{"formula": "InGaAs2", "sg": "R-3m", "xc": "r2SCAN", "unit cell volume (hexagonal axes, 12 atoms) [Å³]": 250.9}